Within r2SCAN+rVV10, La6RhCl11 (space group No. 12) is found to have a ΔEf of -2.49 eV per atom.
Within r2SCAN+rVV10, NaCl-type YTe is found to have a ΔEf of -1.54 eV per atom.
Na3Sn2ClF6 (space group No. 167) was studied in HSE06, where its ΔEf equals -2.45 eV per atom.
ScCoZn2 (space group Cmcm) was studied in r²SCAN, where its ΔEf equals -0.21 eV per atom.
Within r²SCAN, BaBOF3 (space group P21/c) is found to have a ΔEf of -3.57 eV per atom.
Within r²SCAN, Zr2CO (space group No. 186) is found to have a ΔEf of -1.97 eV per atom.
Within r2SCAN+rVV10, C15H12BrN3O (space group No. 2) is found to have a ΔEf of -0.02 eV per atom.
Within r2SCAN+rVV10, Zn15Al (space group No. 187) is found to have a ΔEf of 0.01 eV per atom.
Al5N2As2Sb (space group R3m) was studied in PBEsol, where its ΔEf equals -0.30 eV per atom.
Within r²SCAN, ScTaSbO6 (space group No. 102) is found to have a ΔEf of -2.69 eV per atom.
An ultrathin sheet of ZrTeSe4 (space group No. 12) (1 layer) was studied in TM (remark: doubtful: it includes the strain energy of another functional's geometry), where its ΔEf equals -0.65 eV per atom.
Within PET-MAD-S 1.6 (machine-learned potential), VPdAl2 (space group No. 123) is found to have a ΔEf of -0.48 eV per atom.